Task: estimate the r2SCAN+U result for KTP-type KVO(PO₄).
Answer: total magnetic moment 1.00 μB/formula unit

Task: estimate the HSE06 result for rhombohedral NaGa₃N₃H [R3m].
Answer: total magnetic moment 0.00 μB/formula unit

Q: What does r2SCAN give for rhombohedral Co₂PtNi₂ [R3m] (remark: another spin order may be lower)?
A: The total magnetic moment is 5.52 μB/formula unit.

Q: What does r2SCAN+rVV10 give for cubic Bi₁₂MoO₂₀ [I23]?
A: The total magnetic moment is 0.00 μB/formula unit.

Task: estimate the r2SCAN result for triclinic Li₇FeTa₈O₂₄ [P1].
Answer: total magnetic moment 0.00 μB/formula unit

Q: What does r2SCAN+U give for trigonal CsFe(SO₄)₂ [P-3]?
A: The total magnetic moment is 0.00 μB/formula unit.

Q: What does r2SCAN give for Mg2Al3CrS8 [R-3m]?
A: The total magnetic moment is 0.00 μB/formula unit.

Task: estimate the r2SCAN result for triclinic Na₃NbO₄ [P1].
Answer: total magnetic moment 0.00 μB/formula unit

Q: What does r2SCAN+rVV10 give for monoclinic CdAlSbS [Cc]?
A: The total magnetic moment is 0.00 μB/formula unit.

Task: estimate the r2SCAN+rVV10 result for GaSi3P4 [P4332].
Answer: total magnetic moment 0.00 μB/formula unit

Q: What does r2SCAN give for triclinic Mg₂Ti₈N₁₁ [P-1]?
A: The total magnetic moment is 0.00 μB/formula unit.

Q: What does HSE06 give for hexagonal NaNbSe₂ [P6₃/mmc]?
A: The total magnetic moment is 0.00 μB/formula unit.

Q: What does r2SCAN give for Ni8AuCoSn2 [P3m1] (remark: another spin order may be lower)?
A: The total magnetic moment is 2.92 μB/formula unit.

Q: What does PBEsol give for hexagonal BaNiAs [P6₃/mmc]?
A: The total magnetic moment is 0.00 μB/formula unit.

Q: What does r2SCAN+rVV10 give for monoclinic Cd₃Se₂S [Cc]?
A: The total magnetic moment is 0.00 μB/formula unit.

Q: What does GAM give for monoclinic Fe₂CuPdTe₈ [C2/m] (remark: another spin order may be lower)?
A: The total magnetic moment is 2.45 μB/formula unit.

Task: estimate the r2SCAN result for SrMo2O5 [Cccm].
Answer: total magnetic moment 0.00 μB/formula unit

Q: What does HSEsol give for monoclinic CsInSnCl₆ [P2₁/c]?
A: The total magnetic moment is 0.00 μB/formula unit.

Task: estimate the r2SCAN result for tetragonal Sc₃CoIrSn [I4/mmm] (remark: doubtful: it relaxed to a cell whose proportions differ from the given one's by over 8%; another spin order may be lower).
Answer: total magnetic moment 1.31 μB/formula unit

Q: What does r2SCAN+U give for triclinic Li₅Fe₃O₈ [P1]?
A: The total magnetic moment is 3.00 μB/formula unit.

Q: What does r2SCAN give for orthorhombic TiTcSi₄ [Cmmm]?
A: The total magnetic moment is 0.00 μB/formula unit.

Q: What does r2SCAN+U give for Fe6InRh5O18 [P-31m] (remark: the magnetic order is undecided)?
A: The total magnetic moment is 10.00 μB/formula unit.

Task: estimate the r2SCAN result for Rb2SrGeSe4 [P21212].
Answer: total magnetic moment 0.00 μB/formula unit

Q: What does r2SCAN give for Hf2ReCu [Fm-3m]?
A: The total magnetic moment is 0.00 μB/formula unit.